DFT results

[r2SCAN] cubic InAgHf in No. 216: volume of the conventional unit cell (Z = 4) = 265.1 Å³
[r²SCAN+rVV10] hexagonal krypton in No. 194: cell volume (2 atoms) = 86.24 Å³, volume per atom = 43.12 Å³
[PET-OMAD-S (machine-learned potential)] anti-K2NiF4-type Sr₄P₂O: unit cell volume = 358.5 Å³, number of atoms in the cell = 14
[r²SCAN+rVV10] Cd2P6O17 in P21/c: cell volume = 689.5 Å³, number of atoms in the cell = 50
[LDA] Ta2NbSi2 in P4/mbm: unit-cell volume = 152.3 Å³, number of formula units Z = 2
[r2SCAN] monoclinic ordered Hg₀.₅Zn₀.₅Se in No. 15: unit-cell volume = 399.0 Å³, number of atoms in the cell = 16
[r2SCAN] Pt2Ag3Au4 in C2/m: unit cell volume = 303.3 Å³, number of formula units Z = 2, volume per atom = 16.85 Å³
[r²SCAN+rVV10] BaPbTe2 in P41212: conventional cell volume (Z = 4) = 631.5 Å³
[PBEsol] hexagonal NiRu₂Mo₃ in No. 187: cell volume = 83.30 Å³, number of atoms in the cell = 6
[r2SCAN] tetragonal IrLa₂O₅ in No. 87: volume of the conventional unit cell (Z = 4) = 473.0 Å³
[optB88-vdW] rock-salt ZrN in Fm-3m: volume of the conventional unit cell = 97.07 Å³, number of atoms in the cell = 8
[optB86b-vdW] rock-salt CaO in Fm-3m: volume of the conventional unit cell (Z = 4) = 109.6 Å³, volume per atom = 13.70 Å³
[MACE-MPA-0 (machine-learned potential)] hexagonal Zr₈Ti in No. 191: cell volume V (9 atoms) = 201.8 Å³, volume per atom = 22.43 Å³
[r2SCAN] Li3Sm2TmSe6 in C2/m: unit cell volume (24 atoms) = 567.1 Å³, volume per atom = 23.63 Å³
[r2SCAN] rhombohedral Hf₃Y₅N₈ in No. 166: unit cell volume (hexagonal axes, Z = 3) = 637.0 Å³
[r2SCAN] cubic GaTcSc₄ in No. 216: unit cell volume = 1955 Å³, number of formula units Z = 16, volume per atom = 20.36 Å³
[AM05] tetragonal Zr₃Sr₂BaO₉ in No. 123: unit-cell volume = 214.8 Å³, number of atoms in the cell = 15
[PBE] orthorhombic AuLaO₃ in No. 57: unit cell volume = 309.6 Å³, number of atoms in the cell = 20
[r²SCAN+rVV10] trigonal HfNiBeS₄ in No. 156: conventional cell volume (77 atoms) = 1352 Å³, volume per atom = 17.56 Å³
[PET-OMat-S (machine-learned potential)] hexagonal FeRbCl₃ in No. 194: cell volume V = 267.6 Å³, number of atoms in the cell = 10
[PBEsol] trigonal AlGaAg₂O₄ in No. 164: unit-cell volume = 91.51 Å³, number of formula units Z = 1
[r2SCAN] cubic IrSr₂H₆ in No. 225: volume of the unit cell = 444.6 Å³, number of formula units Z = 4, volume per atom = 12.35 Å³
[PET-OMAD-S (machine-learned potential)] wurtzite gallium(III) arsenide in No. 186: unit cell volume = 90.87 Å³, number of formula units Z = 2
[PET-MAD-S 1.6 (machine-learned potential)] CsCl-type MgAg: unit-cell volume (2 atoms) = 35.94 Å³